crystal; symmetry; system; functional; remark; result
monoclinic hafnium(IV) oxide; -; Sc incorporated on the Hf sublattice complexed with Si incorporated on the Hf sublattice; HSE; -; "acceptor ionization energy (0/−1) 1.06 eV; (0/−1) thermodynamic transition level below the conduction band edge 4.63 eV; (−1/−2) thermodynamic transition level above the valence band edge 4.82 eV; (−1/−2) thermodynamic transition level below the conduction band edge 0.87 eV"
Ca₃SeS₂; P3̄m1; Se vacancy; HSE; further charges may be stable; "(+2/+1) thermodynamic transition level above the valence band edge 1.57 eV; (+2/+1) thermodynamic transition level below the conduction band edge 1.54 eV; (+1/0) thermodynamic transition level above the valence band edge 2.55 eV; donor ionization energy (+1/0) 0.56 eV"
diamond cubic elemental silicon; -; substitutional Zn complexed with interstitial Na; r²SCAN; at or just beyond a band edge in HSE06; (+1/0) thermodynamic transition level above the valence band edge -0.08 eV
CdZnSe₂ (cadmium zinc selenide); P4̄m2; Se-on-Cd antisite defect; r²SCAN+rVV10 with HSE06 band edges; further charges may be stable; "(+2/+1) thermodynamic transition level above the valence band edge 0.09 eV; (+2/+1) thermodynamic transition level below the conduction band edge 1.75 eV; (+1/0) thermodynamic transition level above the valence band edge 0.46 eV; donor ionization energy (+1/0) 1.38 eV; (0/−2) thermodynamic transition level above the valence band edge 1.65 eV; (0/−2) thermodynamic transition level below the conduction band edge 0.19 eV"